DFT results

According to r²SCAN+D3(BJ)-ATM, CsSrCO3F in P-6m2 (+1.5% biaxial strain in the (11-20) plane) has a lowest ω_opt(Γ) (< 0 if imaginary) of 87.00 cm^-1, an average high-frequency dielectric constant of 2.432 and a static refractive index n(0) averaged over directions of 1.559.